First-principles data

Gd(SO4)(OH) (P21/c) by r²SCAN => magnetization M 0.00 μ_B/atom